DFT results

ThZr<sub>2</sub>F<sub>12</sub> (C2/m) | DFT-r2SCAN | electron–LO-phonon coupling constant α<sub>e</sub> 8.07 | ⟨ħω_LO⟩ 59 meV
ZnScGaO<sub>4</sub> (R3m) | DFT-r2SCAN | electron–LO-phonon coupling constant α<sub>e</sub> 1.48 | binding energy of the electron polaron 111 meV | polaron mass for electrons 0.48 m_0 | Fröhlich electron-phonon coupling parameter for holes 4.54 | hole polaron binding energy 353 meV | ⟨ħω_LO⟩ 74 meV